Simulation summary

We ran r²SCAN with HSE06 band edges on Mn incorporated on the Ca sublattice (MnCa) in orthorhombic ordered Ba<sub>0.5</sub>Ca<sub>0.5</sub>O [#62] (under the most favorable growth conditions for the defect) and found that its formation energy (charge +3, Fermi level at VBM) is -4.23 eV, its formation energy (charge +2, Fermi level at VBM) is -3.57 eV, its formation energy (charge +1, Fermi level at VBM) is -2.24 eV and its formation energy (charge -1, Fermi level at VBM) is 4.36 eV.